DFT results

[r2SCAN+rVV10] PdCu₃ (110) [Pm-3m] on GaN (11-20) [P6₃mc] (remark: this method failed a lab check: work of separation): work of separation = 1.98 J/m²
[r2SCAN+rVV10] TaN (100) [Fm-3m] on CdS (11-20) [P6₃mc] (remark: this method failed a lab check: work of separation): work of separation = 1.02 J/m²
[r2SCAN+rVV10] Rb₂PtC₂ (10-10) [P-3m1] on CdGeAs₂ (100) [I-42d]: work of separation = 0.50 J/m², shortest distance across = 2.64 Å, interface dipole = -2.89 eV
[r2SCAN+rVV10] NdAlO₃ (10-11) [R-3c] on Al₂O₃ (01-12) [R-3c], fit 2: work of separation = 1.87 J/m², shortest distance across = 1.83 Å, interface dipole = -2.01 eV